First-principles data

ScSbS<sub>3</sub> (Pnma, #62) by r2SCAN+D4 -> unit cell volume (20 atoms) 461.2 Å³, volume per atom 23.06 Å³
Sn<sub>2</sub>Zn<sub>3</sub>La<sub>3</sub> (Cmcm, #63) by r2SCAN meta-GGA -> unit cell volume (32 atoms) 875.5 Å³, volume per atom 27.36 Å³